Calculations on intermetallic Hf5Ru4In (P4/mmm, No. 123) with r2SCAN yield a unit cell volume of 179.4 Å³ and a number of formula units Z of 1.

Calculations on In2Ga2N3Sb (R3m, No. 160) with HSE06 yield a cell volume V (hexagonal axes, 24 atoms) of 412.1 Å³ and a volume per atom of 17.17 Å³.

Calculations on Cu2ZrSe3 (copper zirconium selenide) (C2/m, No. 12) with r2SCAN yield a volume of the unit cell (24 atoms) of 509.3 Å³ and a volume per atom of 21.22 Å³.

Calculations on RbScZnBr4Cl2 (C2, No. 5) with r2SCAN yield a volume of the conventional unit cell of 587.8 Å³ and a number of formula units Z of 2.

With PET-MAD-S 1.6+D3(BJ) (machine-learned potential), we obtain for Al7P3AsSb3 (R3m, No. 160) a unit cell volume (hexagonal axes, 42 atoms) of 1014 Å³ and a volume per atom of 24.13 Å³.

Calculations on TaMoB4 (tantalum molybdenum boride) (P-6m2, No. 187) with PET-OMat-S (machine-learned potential) yield a cell volume of 114.2 Å³ and a number of atoms in the cell of 12.

Calculations on CsAgF2 (cesium silver fluoride) (P4/mmm, No. 123) with PBE yield a unit-cell volume (Z = 1) of 89.81 Å³.

Calculations on Bi2Te (bismuth telluride) (P-3m1, No. 164) with PBE yield a cell volume of 326.1 Å³ and a number of atoms in the cell of 9.

With MACE-MPA-0 (machine-learned potential), we obtain for rock-salt ZrN (Fm-3m, No. 225) a volume of the unit cell of 97.95 Å³ and a number of formula units Z of 4.

Calculations on Li2GaAlO4 (lithium gallium aluminum oxide) (C2221, No. 20) with SevenNet-l3i5 (machine-learned potential) yield a volume of the unit cell (32 atoms) of 359.3 Å³.

With r2SCAN, we obtain for Cr3Mo2O12 (Pbcn) a cell volume V of 862.2 Å³ and a number of formula units Z of 4.

With MS1, we obtain for V4NiGaC2 (P-6m2) a unit cell volume of 89.96 Å³ and a number of atoms in the cell of 8.